{"compound": "a-W–Al (71 at.% W and 29 at.% Al)", "method": "DFT (r2SCAN)", "remark": "a learned potential made the glass; some cells are partly ordered", "resistivity ρ at 300 K (Kubo-Greenwood) [uOhm cm]": 176}